DFT results

With PBE0, we obtain for tetragonal BeHg3Te4 in I-42m, tetragonal a unit cell volume of 502.4 Å³ and a number of atoms in the cell of 16.
Calculations on wurtzite AlN in P63mc with rev-vdW-DF2 yield a unit cell volume of 42.31 Å³, a number of atoms in the cell of 4 and a volume per atom of 10.58 Å³.
Calculations on tetragonal Hf2C in P4_2/mnm, tetragonal with DFT (PBE) yield a unit cell volume of 98.62 Å³, a number of atoms in the cell of 6 and a volume per atom of 16.44 Å³.
Calculations on rhombohedral Al7P2As5 in R3m, rhombohedral with r2SCAN meta-GGA yield a unit cell volume (hexagonal axes) of 932.0 Å³ and a number of formula units Z of 3.
With r2SCAN meta-GGA, we obtain for rhombohedral Y6MoO12 in R-3, rhombohedral a unit cell volume (hexagonal axes, 57 atoms) of 767.9 Å³.
Calculations on rhombohedral PbSi5N8 in R-3m, rhombohedral with DFT (PBEsol) yield a unit cell volume (hexagonal axes, 42 atoms) of 394.8 Å³.
Calculations on rhombohedral MgZr12C8O8 in R-3m, rhombohedral with r2SCAN meta-GGA yield a unit cell volume (hexagonal axes, 87 atoms) of 1159 Å³ and a volume per atom of 13.32 Å³.
With r²SCAN+rVV10, we obtain for rhombohedral ErSbTe3 in R3m, rhombohedral a unit cell volume (hexagonal axes, Z = 3) of 494.7 Å³ and a volume per atom of 32.98 Å³.
With r²SCAN+D3, we obtain for triclinic H5P3O5Cl4 in P1, triclinic a unit cell volume of 284.8 Å³, a number of formula units Z of 1 and a volume per atom of 16.75 Å³.
With r2SCAN meta-GGA, we obtain for K3LaGe2O7 in P63/mmc a unit cell volume (Z = 2) of 487.2 Å³.
Calculations on ZrTiSe4 in P-3m1 with DFT-LDA yield a unit cell volume of 129.5 Å³ and a number of formula units Z of 1.
With PET-OMat-S (machine-learned potential), we obtain for hexagonal NbAl2 in P6/mmm, hexagonal a unit cell volume (3 atoms) of 49.26 Å³.
With AM05, we obtain for trigonal KYTe2 in P-3m1, trigonal a unit cell volume (Z = 1) of 141.4 Å³.
Calculations on monoclinic Na2Li2PtO4 in Cm, monoclinic with DFT (PBEsol) yield a unit cell volume of 214.2 Å³ and a number of formula units Z of 2.
With DFT (PBE), we obtain for orthorhombic Ta2WCN2 in Amm2, orthorhombic a unit cell volume of 138.4 Å³ and a number of formula units Z of 2.
Calculations on cubic LiBaLaTeO6 in F-43m, cubic with PET-OMAD-S (machine-learned potential) yield a unit cell volume of 527.2 Å³ and a number of formula units Z of 4.
With MACE-MPA-0 (machine-learned potential), we obtain for rhombohedral In7NAs3Sb3 in R3m, rhombohedral a unit cell volume (hexagonal axes) of 1271 Å³ and a number of formula units Z of 3.
Calculations on monoclinic ZnMnIn4S8 in Cm, monoclinic with r²SCAN+rVV10 yield a unit cell volume of 647.1 Å³, a number of atoms in the cell of 28 and a volume per atom of 23.11 Å³.
Calculations on dolomite CaMgC2O6 in R-3, rhombohedral with LDA+U yield a unit cell volume (hexagonal axes) of 304.5 Å³ and a number of atoms in the cell of 30.
With r²SCAN+U+rVV10, we obtain for rhombohedral Na2MoCl6 in R-3, rhombohedral a unit cell volume (hexagonal axes, Z = 3) of 658.0 Å³.
With r2SCAN meta-GGA, we obtain for tetragonal PdAg3 in I4/mmm, tetragonal a unit cell volume of 132.7 Å³, a number of formula units Z of 2 and a volume per atom of 16.59 Å³.
With PET-OMat-S (machine-learned potential), we obtain for ZrIr2Pd in P4/mmm a unit cell volume (4 atoms) of 63.56 Å³.
Calculations on hexagonal BaCuSn in P-6m2, hexagonal with HSE06 hybrid DFT yield a unit cell volume (Z = 1) of 92.00 Å³ and a volume per atom of 30.67 Å³.
With r2SCAN meta-GGA, we obtain for Tm4Ir7Ge6 in Im-3m a unit cell volume of 569.5 Å³ and a number of formula units Z of 2.
With PET-MAD-S 1.6 (machine-learned potential), we obtain for rhombohedral Au5Bi in R32, rhombohedral (remark: doubtful: it relaxed to a cell whose proportions differ from the given one's by over 8%) a unit cell volume (hexagonal axes) of 349.5 Å³ and a number of atoms in the cell of 18.
With OFR2, we obtain for rock-salt strontium monosulfide in Fm-3m, cubic a unit cell volume of 214.0 Å³ and a number of atoms in the cell of 8.
With r²SCAN+rVV10, we obtain for triclinic C14H18ClNO3 in P-1, triclinic a unit cell volume of 686.7 Å³ and a number of formula units Z of 2.
Calculations on Ba2LuSbO6 in Fm-3m with SevenNet-l3i5+D3(BJ) (machine-learned potential) yield a unit cell volume of 587.7 Å³ and a number of formula units Z of 4.
With MACE-MPA-0+D3(BJ) (machine-learned potential), we obtain for monoclinic CaOBr in C2/m, monoclinic a unit cell volume of 260.5 Å³ and a number of atoms in the cell of 12.
Calculations on NaPd3Ge2 in Imma with r2SCAN meta-GGA yield a unit cell volume (Z = 4) of 423.6 Å³.
With r2SCAN meta-GGA, we obtain for hexagonal ScCd2InO5 in P6_3/mmc, hexagonal a unit cell volume (Z = 2) of 260.8 Å³.
With r²SCAN+rVV10, we obtain for orthorhombic K2Ni3O4 in Fddd, orthorhombic a unit cell volume (72 atoms) of 990.0 Å³.